Computed values

Heusler AlCo$_{2}$Ta(110), 6.2 Å film
functional: DFT-LDA
net spin moment: 0.0 Bohr magnetons per atom

ScBO$_{3}$ in #63
functional: r²SCAN
net spin moment: 0.0 Bohr magnetons per atom

NbDyO$_{4}$ in #141
functional: r²SCAN
remark: 4f moments left out
net spin moment: 0.0 Bohr magnetons per atom

BiY$_{7}$Se$_{5}$ in #63
functional: r2SCAN+rVV10
net spin moment: 0.1 Bohr magnetons per atom

Y$_{5}$B in #63
functional: r²SCAN
remark: the magnetic order is undecided
net spin moment: 0.5 Bohr magnetons per atom

Co$_{2}$Mn$_{3}$Ge$_{3}$ in #193
functional: r²SCAN
net spin moment: 1.4 Bohr magnetons per atom

MoTl$_{2}$CsBr$_{8}$ in #10
functional: r2SCAN+U+rVV10
net spin moment: 0.0 Bohr magnetons per atom

VMnCs$_{2}$Br$_{6}$ in #225
functional: r2SCAN+U+rVV10
net spin moment: 0.8 Bohr magnetons per atom

Pt$_{4}$Sc$_{4}$La$_{5}$ in #87
functional: r²SCAN
net spin moment: 0.0 Bohr magnetons per atom

Nb$_{6}$InN$_{3}$ in #194
functional: r²SCAN
net spin moment: 0.0 Bohr magnetons per atom

hexagonal Laves phase Co$_{3}$Mn$_{2}$Ge in #194
functional: WC
net spin moment: 1.9 Bohr magnetons per atom

Mn3RhIr12 in P4/mmm
functional: r²SCAN
net spin moment: 0.0 Bohr magnetons per atom